First-principles data

* rhombohedral perovskite CsGeCl<sub>3</sub>: time-dependent LDA position of the main maximum of −Im(1/ε) in TD-DFT 21.2 eV
* C<sub>3</sub>H in #193: time-dependent r²SCAN position of the main maximum of −Im(1/ε) in TD-DFT 30.2 eV
* BePt in #221: time-dependent LDA position of the main maximum of −Im(1/ε) in TD-DFT 24.9 eV
* V2CAs in P63/mmc: time-dependent LDA position of the main maximum of −Im(1/ε) in TD-DFT 22.4 eV
* CsPCl6 in R-3m: time-dependent LDA position of the main maximum of −Im(1/ε) in TD-DFT 22.6 eV